Calculated properties

Formula, Space group, Case, Method, Remark, Result
La2Ag2O2SeS, "P4mm, No. 99", -, r2SCAN with spin–orbit coupling, -, magnitude of the valence-band spin splitting 0.00 meV; spin splitting of the conduction band 0.00 meV; spin-splitting parameter α of the conduction band 0.10 eV Å
LaSc5Ru4, "P4/mmm, No. 123", -, r²SCAN, -, "ħω_p (intraband, unscreened) 4.69 eV; smallest principal Drude plasma energy ħω_p 2.68 eV; ħω of the lowest plasmon 11.25 eV; absorptance averaged over the solar spectrum in the opaque limit 41 %; T_vis of a 10 nm film 30 %; width of the hyperbolic frequency range 0.00 eV"
CoPdNi3, "Imm2, No. 44", uniaxial [001] strain of +1.2%, MACE-MPA-0 (machine-learned potential), -, energy difference ΔE with respect to the unstrained lattice 1.028 meV atom⁻¹; longitudinal stress in uniaxial tension (+) or compression (−) 2.232 GPa
HgZn4S2Se3, R3m, "-2.4% biaxial strain in the (10-10) plane, other dimensions held", r²SCAN, -, energy difference ΔE with respect to the unstrained lattice 13.72 meV atom⁻¹; half-trace of the in-plane stress tensor (compression negative) -4.111 GPa
Mg4YSc3Ir2, "Amm2, No. 38", "(010) biaxial strain, ε∥ = -2.25%, ε⊥ = 0", PBEsol, -, average DOS within approximately ±0.2 eV of the Fermi level 0.493 states/eV per atom; energy difference ΔE with respect to the unstrained lattice 8.734 meV atom⁻¹; half-trace of the in-plane stress tensor (compression negative) -3.190 GPa
K3Ce2TiS6, "C2/m, No. 12", -, r2SCAN+rVV10, -, average electron effective mass 3.50 m0
rhombohedral perovskite PrAlO3, -, -, r2SCAN+rVV10, -, polycrystalline shear modulus G 125 GPa; isotropic Young's modulus 312 GPa; effective isotropic Poisson ratio 0.253; second-order elastic constant C11 375 GPa; second-order elastic constant C12 144 GPa; second-order elastic constant C13 104 GPa
Hf3ZrN2Te2, "P3m1, No. 156", -, MACE-MPA-0 (machine-learned potential), without LO-TO splitting, highest phonon wavenumber at q = 0 (without LO–TO splitting) 427 1/cm